Simulation summary

r2SCAN predicts that hexagonal As3 Mo3 Rb1 in P6<sub>3</sub>/m, no. 176 has a calculated band gap of 0.00 eV.

PBEsol0 gives triclinic Cd1 Nb1 O7 V1 Zn1 in P1, no. 1 (-1% biaxial strain in the (001) plane) a calculated band gap of 5.12 eV.

WC predicts that hexagonal Li<sub>3</sub>P in P6<sub>3</sub>/mmc, no. 194 (+0.5% biaxial strain in the (11-20) plane) has a calculated band gap of 0.61 eV.

r²SCAN+rVV10 predicts that monoclinic Ag1 Sb1 Se4 Tl2 in C2/c, no. 15 has a calculated band gap of 0.00 eV.